Q: What does HSE06 give for substitutional Sb on the Hf site in amorphous O₆₂.₅Al₂₅Hf₁₂.₅ (mean value for the sites sampled) (remark: this method missed its lab check; a learned potential made the glass)?
A: The ε_vert(+1→0) − E_VBM is 4.98 eV, the vertical (Franck–Condon) +1 → 0 transition level below the CBM is 0.75 eV, the ε_vert(0→+1) − E_VBM is 1.44 eV, the vertical (Franck–Condon) 0 → +1 transition level below the CBM is 4.30 eV, the ε_vert(0→-1) − E_VBM is 4.11 eV and the vertical (Franck–Condon) 0 → -1 transition level below the CBM is 1.62 eV.

Q: What does r2SCAN+U give for CrPdF₆ [P1̄, triclinic] (evaluated at temperature T = 600 K)?
A: The 50% quantile of the κL-weighted phonon frequency distribution for a 100 nm grain size is 80 cm^-1 and the 90% quantile of the κL-weighted phonon frequency distribution for a 100 nm grain size is 205 cm^-1.

Task: estimate the r2SCAN+rVV10 with HSE06 band edges result for hexagonal ZrB₂(0001) deposited on hexagonal AlN(0001)B, coincidence cell 2 (remark: this method failed a lab check: a barrier's change between two metals on one substrate).
Answer: electron Schottky barrier 1.08 eV and hole Schottky barrier 4.57 eV

Q: What does HSE06 give for ScAu5 [P-62m]?
A: The N(E) within ~0.2 eV of EF is 0.414 states/eV per atom.

Q: What does r²SCAN give for AlFe₅Y [Pnma, orthorhombic]?
A: The Y 4d partial density of states at the Fermi level per eV per Y atom is 0.42, the Fe 3d partial density of states at the Fermi level per eV per Fe atom is 0.46 and the Al 3p partial density of states at the Fermi level per eV per Al atom is 0.31.

Task: estimate the r²SCAN result for a (101)-oriented surface of GaZn₂BiAg₂Te₂O₁₂ [I4₁/acd, tetragonal].
Answer: surface formation energy 0.9 J/m2

Task: estimate the r2SCAN+rVV10 result for Ag2In2SeS3 [C2] (remark: without LO-TO splitting).
Answer: highest Γ-point phonon frequency 323 cm^-1

Task: estimate the PBEsol+D3(BJ)-ATM+SOC result for ordered Al₀.₇₅Ga₀.₂₅P₀.₅As₀.₂₅Sb₀.₂₅ [Pmm2, orthorhombic].
Answer: electron band mass 0.27 m₀

Q: What does r²SCAN give for SnIn₈La₂ [P4/mmm, tetragonal]?
A: The bare intraband plasma frequency ħω_p is 4.40 eV, the lowest unscreened intraband plasma energy over electric-field directions is 4.33 eV, the lowest bulk plasmon energy is 11.77 eV, the plasmonic quality factor −ε1/ε2 at 633 nm is 0.75, the solar absorptivity of the opaque material is 27 % and the visible transmittance T_vis at a film thickness of 10 nm is 19 %.

Task: estimate the r²SCAN result for Sn₂Ag₃Ca₂ [C2/m, monoclinic] (remark: metallic, and in good metals electrons carry most of the heat).
Answer: ratio of bulk to shear moduli (K/G) 2.20, longitudinal speed of sound 3.78 km s⁻¹, transverse speed of sound 2.01 km s⁻¹, average sound velocity 2.25 km s⁻¹, Debye temperature (ΘD) 232 K and lower limit of lattice thermal conductivity 0.52 W/(m·K)

Q: What does HSE06 give for LaBa₂SbO₆ [Fm3̄m, cubic]?
A: The high-frequency dielectric constant is 3.82, the index of refraction is 1.96, the n_max − n_min is 0.000, the electronic zero-frequency reflectivity R(0) is 0.105 and the high-frequency polarizability α∞ is 18.8 Å³ per formula unit.

Q: What does r2SCAN+rVV10 give for CeTeI [Pmmn]?
A: The magnetization M is 0.0 μB per atom.